DFT results

* Ga11Fe4Ge in P2/m, No. 10: r2SCAN meta-GGA net magnetic moment 0.00 μB/atom